First-principles data

Cu3TaTe2S2 (space group Cmm2) by r²SCAN => n (E ∥ a) 2.802, refractive index for light polarized along the b axis 2.633, n_c 2.618
LaInGeS4 (space group P21) by r²SCAN and r²SCAN+rVV10 => refractive index for light polarized along the b axis 2.467, refractive index with the optical electric field at polar angle 57° from the z-axis and azimuthal angle 0° from the x-axis 2.501, refractive index with the optical electric field at polar angle 33° from the z-axis and azimuthal angle 180° from the x-axis 2.661
Sr4Zn3F14 (space group P-62m) by r²SCAN => ordinary index of refraction n_o (E ⊥ c) 1.528, n_c 1.523
Y2AgCuO4 (space group P-6m2) by r²SCAN => ordinary index of refraction n_o (E ⊥ c) 2.185, n_c 2.086